DFT results

* V2WTiO8 (space group Pm): SevenNet-l3i5 (machine-learned potential) cell volume V 132.5 Å³, number of atoms in the cell 12
* WO2F2 (space group Cmcm): SCAN+rVV10 unit cell volume (20 atoms) 247.2 Å³
* LiCu2Si (space group Fm-3m, cubic): r2SCAN volume of the conventional unit cell 185.3 Å³, number of atoms in the cell 16
* vanadium (space group Im-3m, cubic): r2SCAN unit cell volume 26.52 Å³, number of atoms in the cell 2
* FePtNi2 (space group Pmmm, orthorhombic): PBE cell volume V (Z = 1) 49.95 Å³
* NbSe2 (space group P63/mmc): PBE+D3(BJ) conventional cell volume (6 atoms) 123.0 Å³
* Nb8CN7 (space group P-3m1, trigonal): PET-OMat-S (machine-learned potential) conventional cell volume 175.4 Å³, number of atoms in the cell 16
* Y2TcH5 (space group I4mm, tetragonal): r2SCAN unit cell volume (16 atoms) 179.2 Å³
* Mg2InGa (space group Pmmm, orthorhombic): r2SCAN volume of the unit cell 165.1 Å³, number of atoms in the cell 8, volume per atom 20.64 Å³
* Ni2PdCuIn2 (space group P3m1, trigonal): MACE-MPA-0 (machine-learned potential) unit cell volume (6 atoms) 90.10 Å³
* Y5Bi3 (space group Pnma): r2SCAN+rVV10 unit cell volume (Z = 4) 936.0 Å³
* LiRuBr4 (space group I-4, tetragonal): AM05 cell volume 412.1 Å³, number of atoms in the cell 12, volume per atom 34.35 Å³
* MgHf5Pd6 (space group Immm): r2SCAN unit cell volume (Z = 2) 433.9 Å³, volume per atom 18.08 Å³
* AlSe2 (space group P-1, triclinic): HSE06+D3(BJ) conventional cell volume (Z = 2) 145.7 Å³, volume per atom 24.28 Å³
* TaV3Cu2 (space group Pm, monoclinic): PET-OMAD-S (machine-learned potential) conventional cell volume (6 atoms) 79.26 Å³
* Nb2VSe6S3 (space group P21/m, monoclinic): r2SCAN+D4 cell volume 493.9 Å³, number of atoms in the cell 24